| crystal | symmetry | method | remark | result |
|---|---|---|---|---|
| tetragonal CdZn$_{3}$S$_{4}$ | P$\bar{4}$m2, No. 115 | PET-OMAD-S (machine-learned potential) | - | unit cell volume 163.9 Å³; number of formula units Z 1; volume per atom 20.49 Å³ |
| tetragonal RbZn$_{2}$AlS$_{4}$ | I$\bar{4}$2m, No. 121 | DFT-r2SCAN | - | unit cell volume (Z = 2) 361.4 Å³ |
| BaPdLiIn | R3m | r2SCAN+SOC | - | unit cell volume (hexagonal axes, 12 atoms) 331.6 Å³ |
| trigonal Ti$_{2}$Hg$_{2}$O | P$\bar{3}$m1, No. 164 | DFT-r2SCAN | - | unit cell volume 79.00 Å³; number of atoms in the cell 5 |
| tetragonal PdCoGaAl | P4mm, No. 99 | SevenNet-l3i5 (machine-learned potential) | - | unit cell volume (Z = 1) 53.62 Å³ |
| trigonal Sc$_{2}$Se$_{3}$ | P$\bar{3}$m1, No. 164 | SCAN+rVV10 | - | unit cell volume 122.9 Å³; number of atoms in the cell 5 |
| TlTmTe2 | R-3m | HSE06+D3 | - | unit cell volume (hexagonal axes) 381.8 Å³; number of formula units Z 3; volume per atom 31.82 Å³ |
| Pb3Co2Si4O14 | C2 | PBE+U | - | unit cell volume (Z = 2) 595.7 Å³ |
| tetragonal Mg$_{2}$NbAg$_{3}$ | P4/mmm, No. 123 | MACE-MPA-0 (machine-learned potential) | - | unit cell volume 108.0 Å³; number of atoms in the cell 6; volume per atom 17.99 Å³ |
| tetragonal Ni$_{8}$Ga | I4/mmm, No. 139 | DFT-PBEsol | - | unit cell volume 191.2 Å³; number of atoms in the cell 18 |
| Fe2TiSi | Fm-3m | DFT-r2SCAN | - | unit cell volume (Z = 4) 179.8 Å³ |
| RuPt3 | Pm-3m | DFT-PBEsol | - | unit cell volume 58.37 Å³; number of atoms in the cell 4 |
| SnSi3 | P-4m2 | DFT-r2SCAN | - | unit cell volume 93.53 Å³; number of formula units Z 1 |
| cubic TiFe$_{2}$Ga | Fm$\bar{3}$m, No. 225 | MACE-MPA-0 (machine-learned potential) | - | unit cell volume (16 atoms) 199.8 Å³ |
| tetragonal ZnMoO$_{4}$ | I4$_{1}$/a, No. 88 | PET-MAD-S 1.6 (machine-learned potential) | - | unit cell volume 269.3 Å³; number of atoms in the cell 24; volume per atom 11.22 Å³ |
| orthorhombic TiW$_{2}$C$_{2}$ | Immm, No. 71 | DFT-PBEsol | - | unit cell volume (Z = 2) 115.4 Å³; volume per atom 11.54 Å³ |
| trigonal Ru$_{5}$NiCu$_{4}$ | P3m1, No. 156 | HSEsol | doubtful | unit cell volume (10 atoms) 126.0 Å³; volume per atom 12.60 Å³ |
| Ti4Se3Te5 | Pm | r2SCAN+D3(BJ) | - | unit cell volume 308.9 Å³; number of atoms in the cell 12 |
| RbCdSbBr6 | P312, #149 | PET-OMat-S+D3(BJ) (machine-learned potential) | - | unit cell volume 330.9 Å³; number of formula units Z 1; volume per atom 36.77 Å³ |
| orthorhombic NbMoN$_{2}$ | Pnnm, No. 58 | DFT-r2SCAN | - | unit cell volume (Z = 2) 83.07 Å³ |
| tetragonal RbPd$_{5}$TlTe$_{2}$ | P4/mmm, No. 123 | DFT-r2SCAN | - | unit cell volume (Z = 1) 205.2 Å³; volume per atom 22.80 Å³ |
| MgCu2-type ScAl$_{2}$ | - | PET-MAD (a learned potential that was trained on r2SCAN), at its own relaxed structure and not DFT's | - | unit cell volume 427.4 Å³; number of atoms in the cell 24 |
| rhombohedral InAsO$_{2}$ | R$\bar{3}$m, No. 166 | DFT (LDA) | - | unit cell volume (hexagonal axes, Z = 3) 171.6 Å³ |
| C40 VSi$_{2}$ | - | DFT-r2SCAN | - | unit cell volume (9 atoms) 112.4 Å³; volume per atom 12.49 Å³ |
| monoclinic CdMnSe$_{2}$ | Pm, No. 6 | DFT-PBEsol | - | unit cell volume (Z = 1) 103.1 Å³ |
| triclinic Cu$_{2}$TiF$_{8}$ | P$\bar{1}$, No. 2 | r2SCAN+U | - | unit cell volume 161.6 Å³; number of atoms in the cell 11 |
| monoclinic TiPdAu$_{4}$ | P2$_{1}$/m, No. 11 | DFT-r2SCAN | - | unit cell volume (Z = 2) 200.6 Å³ |
| FeCoGe2 | P2_1, #4 | SevenNet-l3i5 (machine-learned potential) | - | unit cell volume 100.9 Å³; number of formula units Z 2 |
| La2CoCuI | P-6m2 | DFT-r2SCAN | - | unit cell volume (Z = 1) 134.5 Å³; volume per atom 26.90 Å³ |
| RbZnIn2Br5 | I4/mcm | r2SCAN+rVV10 | - | unit cell volume (36 atoms) 1115 Å³ |
| tetragonal In$_{2}$NSb | P4/mmm, No. 123 | PET-MAD-S 1.6 (machine-learned potential) | - | unit cell volume (4 atoms) 85.05 Å³ |
| CsBaScBr6 | P21 | r2SCAN+rVV10 | - | unit cell volume 605.7 Å³; number of formula units Z 2 |